Simulation summary

Crystal & Symmetry & System & Functional & Result & measured \\
\hline
tetragonal PbTl$_{4}$Te$_{3}$ & I4/mcm & - & r2SCAN+rVV10 & mass density 9.05 g/cm3; decomposition energy ΔE$_{d}$ (compound minus competing phases) -15 meV atom⁻¹; cohesive energy 2.90 eV/atom & density = 9.161 g/cm³ (tetragonal, calculated from measured lattice parameters, X-ray) \\
tetragonal BeLi$_{2}$GeSe$_{4}$ & I$\bar{4}$ & - & r²SCAN & mass density 3.945 g/cm3; avg. NN distance r$_{NN}$ 2.335 Å; a-axis lattice constant 5.822 Å; c-axis length 10.22 Å; ⟨d⟩ from the Ge site to its 4 NNs 2.371 Å & - \\
monoclinic CuAlPt$_{2}$W$_{2}$ & P2$_{1}$/m & 2 + 2 superlattice & r²SCAN & mass density 15.98 g/cm3; avg. NN distance r$_{NN}$ 2.641 Å; a-axis lattice constant 5.463 Å; unit-cell parameter b 2.747 Å; c-axis length 11.75 Å; conventional unit cell angle β 90.88 ° & - \\
cubic AlCuRhHf & F$\bar{4}$3m & - & r²SCAN & mass density 10.19 g/cm3; avg. NN distance r$_{NN}$ 2.700 Å; a-axis lattice constant 6.235 Å; ⟨d⟩ from the Rh site to its 8 NNs 2.700 Å & - \\